Computed values

According to r²SCAN, a FeSi-type RuGe(111) slab (outermost layer Ge, subsurface Ru, from the bulk band edges) has a surface electron affinity of 4.37 eV.